Simulation summary

Task: estimate the r2SCAN+rVV10 result for a sheet of ZrSn$_{2}$S$_{4}$Se$_{2}$ (C2/m) (1 monolayer).
Answer: cleaving energy 0.27 J/m2

Task: estimate the DFT (r2SCAN) result for La$_{11}$Zn$_{4}$Al$_{9}$ (Cmmm).
Answer: calculated bandgap 0.00 eV

Task: estimate the DFT (r2SCAN) result for LaLuO3 (R-3) (at 600 K).
Answer: median mean free path (MFP) of heat-conducting phonons 28 nm, median v$_{g}$ (heat carriers) 2.4 km s⁻¹ and median τ of heat-carrying phonons 9.5 ps

Q: What does r2SCAN+rVV10 give for ZrMo$_{2}$O$_{8}$ (C2/m)?
A: The net spin moment is 0.00 μ_B/atom.